Simulation summary

formula  space group  theory  Rashba coefficient of the valence edge in HSE06 [eV Å]  overall share of the conduction edge's spins on one axis in HSE06 [%]  excess of the least direct gap over the band gap with spin-orbit coupling in HSE06 [eV]  overall share of the valence edge's spins on one axis in HSE06 [%]  valley splitting of the valence edge in HSE06 [meV]
AgHg2Te2I  Imm2  HSE06 with spin-orbit coupling  0.49  56  0.00  92  0.000
Pb2NaKO3  No. 198  HSE06 with spin-orbit coupling  0.32  33  0.02  33  0.000